Calculated properties

## rhombohedral Hg5SSeTe3 in R3m
HISS results
conventional cell volume (hexagonal axes): 946.6 Å³
number of formula units Z: 3
volume per atom: 31.55 Å³

## hexagonal Al5C3N in P6_3mc
PET-MAD-S 1.6+D3(BJ) (machine-learned potential) results
volume of the unit cell (Z = 2): 201.3 Å³